| Compound | Space group | Case | Method | Remark | Result |
|---|---|---|---|---|---|
| Pb2CdTe3 | P-3m1 | - | r²SCAN | - | formation energy -0.5 eV per atom |
| a-W54Pt24Co17B5 | - | - | r²SCAN | a learned potential made the glass; some cells are partly ordered | harmonic heat capacity (500 K) 0.155 J/(g K); harmonic heat capacity (600 K) 0.157 J/(g K) |
| O3-NaCrO2 | R-3m, no. 166 | - | r²SCAN+U | - | theoretical least direct gap 3.37 eV |
| Rh3CuAl2 | P4/mmm, no. 123 | - | r²SCAN | - | lattice constant a 2.965 Å; lattice constant c 8.893 Å; density 9.052 g/cm³; mean distance to the nearest neighbour 2.544 Å |
| Ti3Mn5Al | C2/m, no. 12 | - | r²SCAN | - | density 5.71 g/cm³; cohesive energy 3.92 eV/atom; states at Fermi level 0.77 per eV per atom |
| Fe2In3 | P-3m1, no. 164 | +2% isotropic strain within the (0001) plane | PBEsol | - | lattice constant a 4.523 Å; lattice constant c 5.309 Å; density 8.052 g/cm³; mean distance to the nearest neighbour 2.575 Å; shortest distance from In to its first shell of neighbours 2.553 Å; longest distance from In to its first shell of neighbours 3.296 Å |
| In6N5As | P31m | - | GAM | - | volume 18 Å³ per atom |
| ZrS2I2 | P-1 | - | r²SCAN+rVV10 | - | theoretical least direct gap 1.49 eV; theoretical band gap with spin-orbit coupling 1.42 eV |
| Sc2MnRh3(0 1 0) slab | Cmmm, no. 65 | 13.1 Å slab | HSE06 | - | net magnetic moment 0.8 μB per atom |
| BiCrSnO6 | P4_2nm, no. 102 | - | r²SCAN+U | - | elastic constant (C11) 235 GPa; elastic constant (C12) 165 GPa; elastic constant (C13) 137 GPa; elastic constant (C33) 411 GPa; elastic constant (C44) 95.1 GPa; elastic constant (C66) 194 GPa |
| Ru(0001) on ZrO2(100) (polar orthorhombic hafnia structure) | - | - | r²SCAN+rVV10 | this method failed a lab check: a work of adhesion's change between two substrates | work of separation 1.82 J/m²; work of adhesion (at most twice the metal's surface energy) 1.82 J/m²; contact angle 116 degrees |
| LiTl2TiBr6 | C2/m, no. 12 | - | r²SCAN+U+rVV10 | - | formation energy -1.3 eV per atom |